Computed values

rhombohedral ordered InP0.5As0.5 (No. 166) by MACE-MPA-0 (machine-learned potential) -> bulk modulus 70 GPa